First-principles data

Crystal	Symmetry	Theory	Result
MoAlIn<sub>2</sub>O<sub>6</sub>	R3	HSE06	theoretical band gap 1.61 eV
Al<sub>3</sub>InN<sub>3</sub>P	Amm2	vdW-DF2	theoretical band gap 0.00 eV
Ni<sub>3</sub>Na<sub>6</sub>Si<sub>34</sub>	R-3m	HSE06	theoretical band gap 0.00 eV
hafnyl sulfate (HfO(SO<sub>4</sub>))	C2/c	r²SCAN	nearest neighbours (S–O) 1.45 Å; nearest neighbours (Hf–O) 1.91 Å